Calculated properties

[r2SCAN+rVV10] potassium tin tribromide (KSnBr3) (#148): volume = 38 Å³/atom
[r2SCAN+rVV10] Sn4Sr3Se7 (#44): formation energy = -1.3 eV/atom
[r²SCAN] fcc niobium dihydride: magnetic moment = 0.0 μB/atom
[r²SCAN] CsUSbO6 (Imma): density = 6.26 g/cm³, energy above competing phases = -43 meV/atom, cohesive energy = 5.35 eV/atom
[a learned potential, which relaxed it where DFT didn't] AuZr3O (#129): volume, as a learned potential alone relaxes it = 17.07 Å³ per atom, formation energy, as a learned potential alone relaxes it = -1.367 eV per atom, energy above rivals, as a learned potential alone relaxes it = 96 meV per atom
[r²SCAN] Y4SrAs4 (#139): density = 4.89 g/cm³, cohesive energy = 4.89 eV/atom, states at Fermi level = 0.253 per eV per atom
[r²SCAN] Mo2LaAs2 (#71): density = 7.87 g/cm³, energy above competing phases = 236 meV/atom, cohesive energy = 4.83 eV/atom, states at Fermi level = 0.53 per eV per atom
[GGA-PBE] cubic Laves phase W2Zr: density of states within about 0.2 eV of the Fermi level = 0.462 states/eV per atom